| Formula | Space group | System | Method | Calculated band gap [eV] |
|---|---|---|---|---|
| ordered Sn₀.₅Ge₀.₅Te | - | 2D form, double layer, interlayer rotation 180°, Sn at the Ge top site | r²SCAN+rVV10 | 0.00 |
| SnCd₃P₂Se₂ | P-4m2 | - | HSE06 | 0.91 |
| Zn₄Mg₂Se₅Te | Cm | under biaxial strain of +2% in the (100) plane | M11 | 6.83 |
| Li₃₁CuC₁₆N₃₂ | I-42m | - | HSE06 | 4.22 |